Ni3Pd (space group Imm2) was studied in PBEsol, where its density of states within about 0.2 eV of the Fermi energy equals 1.953 states/eV per atom, its mean Fermi velocity ⟨v_F⟩ equals 1.914 10⁵ m/s, its electron spin polarization in an energy window around E_F equals -82.70 % and its max. atomic spin moment m_s equals 0.688 μ_B.
trigonal Ag2PdAl3 intermetallic (space group No. 156) was studied in WC (remark: doubtful), where its density of states within about 0.2 eV of the Fermi energy equals 0.292 states/eV per atom.